Simulation summary

LiSiB (space group F-43m, cubic), temperature: 300, carriers: electrons, doping: 19 | r²SCAN's bands with HSE06's correction to the gap (without spin-orbit coupling) | calculated Eg of the input bands 0.67 eV